DFT results

With r²SCAN, we obtain for rhombohedral Fe2Se3 (iron(III) selenide) (space group R-3c, no. 167) a volume per atom of 16.2 Å³ per atom.

Calculations on trigonal Al6PdSc2 (space group P-3m1, no. 164) with r²SCAN yield a heat of formation of -0.53 eV per atom.

Calculations on ThFe5 (space group P6/mmm) with r²SCAN yield a C_abs/V of a small sphere in water (400–700 nm) of 14 μm²/μm³ and a C_abs/V of a small sphere in water (700–1350 nm) of 4.3 μm²/μm³.

With r²SCAN, we obtain for the tetragonal Ge2HoNi2(101) surface (space group I4/mmm, no. 139) (Ho-terminated, with Ni beneath and, on the other side, Ni-terminated, with Ge beneath) a surface energy averaged over both terminations of 1.65 J m-2 and an azimuthally averaged mean surface stress (tensile > 0) of 0.7 N/m.

With r²SCAN+U, we obtain for orthorhombic AgCo2F8Zn (space group Cmmm, no. 65) a main component Vzz of the EFG tensor at Co of -9.12 ×10²¹ V/m², an electric field gradient asymmetry η at the cobalt nucleus of 0.40, a Co NQCC (absolute value) of 92.6 MHz and a frequency of the uppermost Co NQR line of 19.5 MHz.

Calculations on tetragonal Co4TaTi5 (space group P4/mmm, no. 123) with r²SCAN yield an unscreened intraband plasma energy of 3.71 eV, a minimum Drude plasma frequency over polarization directions of 2.77 eV, an energy of the lowest plasmon mode of 16.75 eV, a total solar absorptance of an opaque surface of 45 %, a luminous transmittance T_lum for a 10 nm thin film of 21 % and a hyperbolic bandwidth of 0.00 eV.

With GGA-PBE, we obtain for tetragonal WOCl4 (tungsten oxytetrachloride) (space group I4, no. 79) a heat of formation of -1.25 eV per atom. In experiments on it, the formation enthalpy is -671.11 kJ/mol (single crystal, 298.15 K, solution calorimetry).

With r²SCAN+rVV10, we obtain for Li2MgGeBr6 (space group R3) a main component Vzz of the EFG tensor at Mg of 0.067 ×10²¹ V/m², an electric field gradient asymmetry η at the magnesium nucleus of 0.00, a Mg NQCC (absolute value) of 0.320 MHz, a frequency of the uppermost Mg NQR line of 0.096 MHz, a main component Vzz of the EFG tensor at Ge of 0.17 ×10²¹ V/m² and an electric field gradient asymmetry η at the germanium nucleus of 0.00.

Calculations on a Ta_U center in orthorhombic UO2Cl2 (uranyl chloride) (space group Pnma, no. 62) with r²SCAN with HSE06 band edges (remark: further charges may be stable) yield a transition level (1+/1-) above Ev of 1.78 eV and a transition level (1+/1-) below Ec of 1.65 eV.

With r²SCAN+rVV10 and r²SCAN, we obtain for RbSmSe2 (space group R-3m) an average longitudinal optical (LO) phonon energy of 24 meV.

With r²SCAN+rVV10, we obtain for chalcopyrite copper gallium sulfide (space group I-42d, no. 122) an incompressibility of 89 GPa. In experiments on it, the bulk modulus is 97 GPa (chalcopyrite).

Calculations on monoclinic Cm(CO3)2 (space group Cc, no. 9) with r²SCAN yield a distance between the nearest carbon and oxygen atoms of 1.25 Å and a Cm–O nearest-neighbor distance of 2.38 Å.